Simulation summary

1. Cu₃PdLa₄ (Pm): LDA magnetic moment 0.00 Bohr magnetons per atom
2. AcCeK₂Te₄ (P2/m): r²SCAN+rVV10 magnetic moment 0.00 Bohr magnetons per atom
3. AgNiGaF6 (P-31c): r²SCAN+U magnetic moment 0.22 Bohr magnetons per atom
4. Zn₂P₂O₇ (P1): HSE06 magnetic moment 0.00 Bohr magnetons per atom
5. RbFeC₂O₆ (R-3): r²SCAN+U magnetic moment 0.00 Bohr magnetons per atom
6. RbFeF3 (Cmmm): r²SCAN+U magnetic moment 0.00 Bohr magnetons per atom; vs observed: RbFeF3 (phase not stated): saturation moment per atom 0.103 μB (1.46 K, weak spontaneous moment)
7. ScNaTe₂ (P6₃/mmc): r²SCAN+rVV10 magnetic moment 0.00 Bohr magnetons per atom
8. AlMgBO₄ (Pnma): r2SCAN magnetic moment 0.00 Bohr magnetons per atom
9. Co₃Mn₃Si₂ (R3m): r2SCAN magnetic moment 1.00 Bohr magnetons per atom
10. Pt₂NiZnO₆ (Cmmm): r²SCAN+U magnetic moment 0.00 Bohr magnetons per atom
11. TaAg₆F₁₂ (R-3): r2SCAN magnetic moment 0.05 Bohr magnetons per atom
12. Ce2SI2 (R-3m): r²SCAN+rVV10 magnetic moment 0.00 Bohr magnetons per atom
13. YGaS3 (Cmc21): r²SCAN+rVV10 magnetic moment 0.00 Bohr magnetons per atom
14. Cr₂AuAgSe₄ (P-6m2): r2SCAN magnetic moment 0.00 Bohr magnetons per atom
15. W₃Ce₂O₁₂ (C2/c): r²SCAN+U magnetic moment 0.12 Bohr magnetons per atom
16. PaCa₂H₈ (Immm): r2SCAN magnetic moment 0.09 Bohr magnetons per atom
17. SnCrMnO₆ (P4₂nm): r²SCAN+U magnetic moment 0.00 Bohr magnetons per atom
18. VGaFe₂O₆ (R3): HSE06 magnetic moment 0.80 Bohr magnetons per atom
19. GdCCl (C2/m): r²SCAN+rVV10 magnetic moment 0.00 Bohr magnetons per atom
20. AcCuTeO6 (P312): rSCAN magnetic moment 0.22 Bohr magnetons per atom
21. SnNi₂Pu₂ (P4/mbm), (100) slab, 3.5 Å thick: LDA (remark: not the ground state) magnetic moment 2.20 Bohr magnetons per atom
22. PaB2 (P6/mmm): r2SCAN magnetic moment 0.00 Bohr magnetons per atom
23. CoFeLaAs₂ (I-4m2): r2SCAN magnetic moment 0.00 Bohr magnetons per atom
24. Ir₆CoFe₂ (P-31m), (0001)-plane biaxial strain: +1.5%: r2SCAN magnetic moment 0.90 Bohr magnetons per atom